{"formula": "InCuIBr3", "sg": "#1", "xc": "r2SCAN+rVV10", "hole mass (at 20° from [1−10]) [m_e]": 2.0, "hole mass (at 22° from c) [m_e]": 4.2, "hole mass (at 22° from [110]) [m_e]": 12}
{"formula": "VNpCsI6", "sg": "#149", "xc": "r2SCAN+U+rVV10", "hole mass (in the ab plane) [m_e]": 4.0}
{"formula": "Al3BC3", "sg": "#194", "xc": "DFT-r2SCAN", "hole mass (in the ab plane) [m_e]": 1.7, "hole mass (along c) [m_e]": 0.90}
{"formula": "RbLiZnO2", "sg": "I-4m2", "xc": "DFT-r2SCAN", "hole mass (in the ab plane) [m_e]": 3.5, "hole mass (along c) [m_e]": 3.3}
{"formula": "SnPb3Te4", "sg": "#31", "xc": "r2SCAN+rVV10", "hole mass (along c) [m_e]": 0.20, "hole mass (along b) [m_e]": 0.54, "hole mass (along a) [m_e]": 1.7}
{"formula": "C10H8CoN14", "sg": "#15", "xc": "r2SCAN+rVV10", "hole mass (at 11° from a) [m_e]": 29, "hole mass (along b) [m_e]": 33}
{"formula": "TiTl2LiCl6", "sg": "#12", "xc": "r2SCAN+U+rVV10", "hole mass (along b) [m_e]": 12, "hole mass (at 13° from the normal to the ab plane) [m_e]": 34}
{"formula": "Sn2Mg2SrO7", "sg": "#139", "xc": "DFT-r2SCAN", "hole mass (in the ab plane) [m_e]": 0.99}
{"formula": "BiGdSr2O6", "sg": "#14", "xc": "DFT-r2SCAN", "hole mass (along b) [m_e]": 0.98, "hole mass (along a) [m_e]": 1.6, "hole mass (normal to the ab plane) [m_e]": 25}
{"formula": "C4H8ClNO2S", "sg": "#14", "xc": "r2SCAN+rVV10", "hole mass (along a) [m_e]": 2.1, "hole mass (along b) [m_e]": 36}
{"formula": "InErTl2I6", "sg": "#146", "xc": "r2SCAN+rVV10", "hole mass (in the ab plane) [m_e]": 0.69, "hole mass (along c) [m_e]": 2.6}
{"formula": "AgAsS2", "sg": "R-3", "xc": "DFT-r2SCAN", "hole mass (in the ab plane) [m_e]": 1.6, "hole mass (along c) [m_e]": 3.1}
{"formula": "C7H6N2", "sg": "#4", "xc": "r2SCAN+rVV10", "hole mass (along b) [m_e]": 4.4, "hole mass (at 7° from [101]) [m_e]": 8.1, "hole mass (at 6° from [10−1]) [m_e]": 41}
{"formula": "MgCoCr4O8", "sg": "I-4m2", "xc": "r2SCAN+U", "hole mass (in the ab plane) [m_e]": 10, "hole mass (along c) [m_e]": 6.4}
{"formula": "Pm2NdCs3Te6", "sg": "#12", "xc": "r2SCAN+rVV10", "hole mass (along b) [m_e]": 0.39, "hole mass (along a) [m_e]": 0.39, "hole mass (normal to the ab plane) [m_e]": 2.5}
{"formula": "HfCs2SeS2", "sg": "#63", "xc": "r2SCAN+rVV10", "hole mass (along c) [m_e]": 0.48, "hole mass (along b) [m_e]": 0.94, "hole mass (along a) [m_e]": 23}